First-principles data

PBEsol gives TaTi3Mo4 [Pmm2] a volume of the unit cell of 128.3 Å³, a number of atoms in the cell of 8 and a volume per atom of 16.04 Å³.
SCAN+rVV10 predicts that CSe2 [P42/mnm] has a unit cell volume (6 atoms) of 180.5 Å³.
r²SCAN gives Mg3Rh4As [Im-3m] a volume of the conventional unit cell of 226.7 Å³ and a number of formula units Z of 2.
PBEsol gives KRhGeS4 [Imma] a conventional cell volume (28 atoms) of 581.7 Å³.
rVV10 predicts that Sn2Pt2S6TeSe [Cm] has a unit cell volume of 551.2 Å³ and a number of formula units Z of 2.
PBE+D3(BJ) gives Al4TeSe2S [P3m1] a conventional cell volume of 201.1 Å³ and a number of formula units Z of 1.
HSE06 gives CsAgH2 [I-42d] a unit cell volume of 318.1 Å³ and a number of atoms in the cell of 16.
vdW-DF3-opt2 gives RuAsP [Pmn21] a cell volume (Z = 2) of 94.44 Å³.
SevenNet-l3i5 (machine-learned potential) predicts that Ba2LaTaO6 [P4/mmm] has a unit cell volume (Z = 1) of 168.8 Å³.
rev-vdW-DF2 gives CuP2MoSe6 [C2] a unit cell volume of 452.0 Å³ and a number of formula units Z of 2.
LDA gives Ba2SrCaSe4 [Cmmm] a unit cell volume (16 atoms) of 489.9 Å³.
PET-MAD-S 1.6 (machine-learned potential) predicts that hcp Al [P63/mmc] has a unit cell volume of 32.02 Å³ and a number of atoms in the cell of 2.